Calculated properties

ZrS2I2, Se substituting for I in a sheet, 1 in 12 | HSE06 | substitution energy: 1.40 eV
ordered Hf1.5Zr0.5N [#164], O incorporated on the N sublattice (next to 6 Hf), on 1 of 12 sublattice sites | optPBE-vdW | substitution energy: -1.58 eV
Cd4SSe2Te [I-42m], I substituting for Se, 1 in 8 | HSE06 (remark: doubtful: it includes the strain energy of another functional's geometry) | substitution energy: 1.35 eV
In2Bi2Se5 [#164], Ga incorporated on the In sublattice, on 1 of 14 sublattice sites | TM (remark: doubtful: it includes the strain energy of another functional's geometry) | substitution energy: 0.08 eV
Pd5CuIn2 [#55], Ag incorporated on the Cu sublattice, on 1 of 4 sublattice sites | PBEsol | substitution energy: 0.09 eV
HfCoAl [#157], Ga incorporated on the Co sublattice (9-fold site), on 1 of 9 sublattice sites | PBEsol | substitution energy: -0.04 eV
TiWRu3Co3 [#115], Hf incorporated on the Ti sublattice, on 1 of 4 sublattice sites | r2SCAN | substitution energy: 0.18 eV
Ca5Y3S8 [R-3m], Pb substituting for Ca (site 1 of 3), 1 in 10 | PET-OMAD-S (machine-learned potential) | substitution energy: 3.92 eV
Hf6PdIn2 [#189], Cd incorporated on the In sublattice, on 1 of 6 sublattice sites | PBEsol | substitution energy: 0.72 eV
RuIr3 [P63/mmc], Co substituting for Ru, 1 in 6 | SevenNet-l3i5 (machine-learned potential) | substitution energy: 0.03 eV
Mo2GaC MAX phase [P63/mmc], Bi substituting for Mo, 1 in 16 | AM05 (remark: doubtful: it includes the strain energy of another functional's geometry) | substitution energy: 4.54 eV
TlTe (thallium monotelluride) [#15], Zn incorporated on the Tl sublattice, on 1 of 16 sublattice sites | PET-OMat-S (machine-learned potential) | substitution energy: 0.14 eV
Cd2GeAs4 [#62], Ga incorporated on the Ge sublattice, on 1 of 4 sublattice sites | r2SCAN+rVV10+SOC (remark: doubtful: it includes the strain energy of another functional's geometry) | substitution energy: -0.18 eV
Sc5As4S [#87], Sb incorporated on the As sublattice, on 1 of 16 sublattice sites | r2SCAN | substitution energy: 1.40 eV
Sc4Rh7Ge6 [#229], Nb incorporated on the Sc sublattice, on 1 of 8 sublattice sites | PET-OMat-S (machine-learned potential) | substitution energy: 1.79 eV
CV2 [P-3m1], F substituting for C, 1 in 9 | r2SCAN | substitution energy: -0.20 eV
ordered Mg0.25Cd0.5Hg0.25Te [#121], Al incorporated on the Hg sublattice, on 1 of 4 sublattice sites | r2SCAN+D3(BJ)-ATM (remark: doubtful) | substitution energy: 0.26 eV
Ba2Mg3In4Al [#115], Pb incorporated on the In sublattice (site 3 of 3), on 1 of 16 sublattice sites | PET-MAD-S 1.6 (machine-learned potential) | substitution energy: -0.17 eV
Pt2Al [#62], Sn incorporated on the Pt sublattice (site 1 of 2), on 1 of 16 sublattice sites | HSE06 (remark: doubtful: it includes the strain energy of another functional's geometry) | substitution energy: 1.22 eV
Ti6CSb [#148], Ge incorporated on the Sb sublattice, on 1 of 4 sublattice sites | r2SCAN | substitution energy: 0.15 eV
pyrite-type tin dioxide, Si incorporated on the O sublattice, on 1 of 16 sublattice sites | LDA (remark: doubtful: it includes the strain energy of another functional's geometry) | substitution energy: 6.12 eV
wurtzite BP [P63mc], Co substituting for B, 1 in 24 | PBEsol | substitution energy: 2.38 eV
Ta3Ir5 [#65], Ag incorporated on the Ir sublattice (site 1 of 3), on 1 of 20 sublattice sites | r2SCAN | substitution energy: 1.99 eV
RuAl2 [I4/mmm], Ni substituting for Al, 1 in 18 | MACE-MPA-0+D3(BJ) (machine-learned potential) | substitution energy: 0.98 eV